Simulation summary

BEEF-vdW run on W2IrRh (space group P4/mmm) finished: lowest Γ-point phonon frequency excluding acoustic modes (imaginary reported as negative) = 110.1 1/cm